Formula  Symmetry  Functional  Result
Mg2Ni2H5  P4/mmm  r2SCAN  interband ε2 at 0.5 eV 6.8; interband ε2 at 0.75 eV 7.2; interband ε2 at 1 eV 11; interband ε2 at 1.25 eV 9.1; interband ε2 at 1.5 eV 12; interband ε2 at 2 eV 13
Zr₁₀RhSb₅  I422  r2SCAN  interband ε2 at 3 eV 11; interband ε2 at 5 eV 10
Ba2Mg3AuSn4  P-4m2  r2SCAN  interband ε2 at 0.5 eV 53; interband ε2 at 0.75 eV 23; interband ε2 at 1 eV 11; interband ε2 at 1.25 eV 8.9; interband ε2 at 1.5 eV 9.7; interband ε2 at 2 eV 15
HfTiN2  R-3m  r2SCAN  interband ε2 at 0.5 eV 79; interband ε2 at 0.75 eV 32; interband ε2 at 1 eV 11; interband ε2 at 1.25 eV 6.5; interband ε2 at 1.5 eV 4.9; interband ε2 at 2 eV 2.9
LaAg2Zn9  R-3m  r2SCAN  interband ε2 at 3 eV 15; interband ε2 at 5 eV 4.7
Sc₄In₃Ga  P4/mmm  r2SCAN  interband ε2 at 0.5 eV 44; interband ε2 at 0.75 eV 34; interband ε2 at 1 eV 25; interband ε2 at 1.25 eV 17; interband ε2 at 1.5 eV 17; interband ε2 at 2 eV 17
Mn₅SiC  Cmcm  r2SCAN  interband ε2 at 0.5 eV 54; interband ε2 at 0.75 eV 44; interband ε2 at 1 eV 34; interband ε2 at 1.25 eV 33; interband ε2 at 1.5 eV 28; interband ε2 at 2 eV 22
ZrAu₂Al₂  P4/nmm  r2SCAN  interband ε2 at 3 eV 18; interband ε2 at 5 eV 7.4
Zr4CoRu3  P4/mmm  r2SCAN  interband ε2 at 0.5 eV 36; interband ε2 at 0.75 eV 24; interband ε2 at 1 eV 24; interband ε2 at 1.25 eV 26; interband ε2 at 1.5 eV 25; interband ε2 at 2 eV 21
WPd₂Pt₃  P2/m  r2SCAN  interband ε2 at 0.5 eV 115; interband ε2 at 0.75 eV 77; interband ε2 at 1 eV 59; interband ε2 at 1.25 eV 45; interband ε2 at 1.5 eV 38; interband ε2 at 2 eV 33
TiFe₄Si₂  P4₂/mnm  r2SCAN  interband ε2 at 0.5 eV 89; interband ε2 at 0.75 eV 46; interband ε2 at 1 eV 35; interband ε2 at 1.25 eV 32; interband ε2 at 1.5 eV 34; interband ε2 at 2 eV 26
Ru₄Ga₃B₂  P4/mmm  r2SCAN  interband ε2 at 0.5 eV 39; interband ε2 at 0.75 eV 26; interband ε2 at 1 eV 22; interband ε2 at 1.25 eV 25; interband ε2 at 1.5 eV 23; interband ε2 at 2 eV 16
Sr₂Rh₂Cd  Immm  r2SCAN  interband ε2 at 3 eV 11; interband ε2 at 5 eV 3.2
LaY₂Zn₄Si₄  Immm  r2SCAN  interband ε2 at 3 eV 18; interband ε2 at 5 eV 9.0
Sr3Mn2RuO9  P-3m1  r²SCAN+U  interband ε2 at 3 eV 4.8; interband ε2 at 5 eV 4.2
CaMn₂Ga₉  P6/mmm  r2SCAN  interband ε2 at 0.5 eV 66; interband ε2 at 0.75 eV 42; interband ε2 at 1 eV 41; interband ε2 at 1.25 eV 40; interband ε2 at 1.5 eV 29; interband ε2 at 2 eV 32
Y₆Sb₃AsSe₂  C2/m  r²SCAN+rVV10  interband ε2 at 0.5 eV 0.78; interband ε2 at 0.75 eV 0.78; interband ε2 at 1 eV 0.71; interband ε2 at 1.25 eV 2.2; interband ε2 at 1.5 eV 4.1; interband ε2 at 2 eV 6.6
PdNF  P1̄  r²SCAN+rVV10  interband ε2 at 3 eV 5.9; interband ε2 at 5 eV 4.0
Sc₄PtAgAu₂  R3̄m  r2SCAN  interband ε2 at 3 eV 6.8; interband ε2 at 5 eV 9.4
Mg₈Au₂In₃  Cmmm  r2SCAN  interband ε2 at 0.5 eV 104; interband ε2 at 0.75 eV 60; interband ε2 at 1 eV 42; interband ε2 at 1.25 eV 34; interband ε2 at 1.5 eV 27; interband ε2 at 2 eV 17
YMg5Rh6  Cmmm  r2SCAN  interband ε2 at 3 eV 8.3; interband ε2 at 5 eV 6.7
LaNiRhGa  R3m  r2SCAN  interband ε2 at 3 eV 14; interband ε2 at 5 eV 5.1
Ag₂Au₇Ga₂  Immm  r2SCAN  interband ε2 at 3 eV 6.9; interband ε2 at 5 eV 4.9
LaY2In6  P6/mmm  r2SCAN  interband ε2 at 0.5 eV 39; interband ε2 at 0.75 eV 41; interband ε2 at 1 eV 33; interband ε2 at 1.25 eV 32; interband ε2 at 1.5 eV 30; interband ε2 at 2 eV 25